- orthorhombic Na2Ni3Se4 (space group Fmmm, orthorhombic): GGA-PBEsol unit cell volume 702.5 Å³, number of atoms in the cell 36
- Zr2Mo2Si (space group P-1): r²SCAN unit cell volume 1266 Å³, number of atoms in the cell 70